Calculated properties

cubic Laves phase CePt2 by DFT-PBEsol => V/N 18.6 Å^3/atom
Y5Mg13Zn5 in Cmcm by DFT-r2SCAN => average partial charge on yttrium by Bader partitioning 1.40 e, average partial charge on magnesium by Bader partitioning 0.63 e, average partial charge on zinc by Bader partitioning -3.05 e
Al2As3In2P in P-4m2, #115 by HSE12 => computed energy band gap 1.96 eV
KBr in Pm-3m by r2SCAN+rVV10 => first moment of the normalized potassium partial phonon density of states 103 cm^-1, first moment of the normalized bromine partial phonon density of states 80 cm^-1